monoclinic S5Sc4Se [C2/m], Sc vacancy (VSc), Wyckoff 4i, x = 0.49, y = 0, z = 0.73, growth conditions giving the defect its lowest formation energy; r2SCAN with HSE06 band edges (remark: further charges may be stable); E_form (EF at midgap): 1.57 eV
trigonal Fr3LuO8P2 [P-3m1], substitutional Mg impurity at the Lu site (MgLu), at the chemical potential limit most favorable to the defect; r2SCAN with HSE06 band edges (remark: further charges may be stable); E_form (EF at midgap): 0.46 eV
monoclinic BiO9Sb3 [P21/m], substitutional F impurity at the O site (FO), position 2e, fractional coordinates 0.11, 0.25, 0.99, with the crystal's decomposition phases as atomic reservoirs; r2SCAN with HSE06 band edges (remark: further charges may be stable); E_form (EF at midgap): -0.53 eV
clinoenstatite (magnesium metasilicate), substitutional Pr impurity at the Mg site (PrMg), crystallographic site 4e at (0.24, 0.01, 0.46), synthesis conditions most favoring the defect; r2SCAN with HSE06 band edges; E_form (EF at midgap): 0.67 eV
SrCaZnP2 [Cmc21], Ca on Zn's site, in the growth that favours it most; r2SCAN with HSE06 band edges; E_form (EF at midgap): 0.88 eV
monoclinic iridium diphosphide [P21/c], substitutional Si impurity at the P site (SiP), crystallographic site 4e at (0.34, 0.62, 0.13), synthesis conditions most favoring the defect; r2SCAN with HSE06 band edges; E_form (EF at midgap): 0.58 eV
rhombohedral Li4P2Sr [R-3m], substitutional C impurity at the P site (CP), at the chemical potential limit most favorable to the defect; r2SCAN with HSE06 band edges; E_form (EF at midgap): 2.40 eV
melilite-type dibarium magnesium disilicate, substitutional F impurity at the O site (FO), crystallographic site 4e at (0.36, 0.86, 0.75), synthesis conditions most favoring the defect; r2SCAN with HSE06 band edges; E_form (EF at midgap): 0.02 eV